| Crystal | Space group | Theory | Result |
|---|---|---|---|
| BNH2F2 | Cmc21 | r2SCAN+rVV10 shifted to the HSE06 gap | refractive index extrapolated to infinite wavelength 1.49; ion-clamped dielectric constant 2.21; refractive index at 589 nm 1.49; Δn (long-wavelength limit) 0.017; birefringence at a wavelength of 589 nm 0.017; V-number 130 |
| orthorhombic NiRhGe2 | Pmn21 | r2SCAN | mean atomic volume 14 Å³ per atom |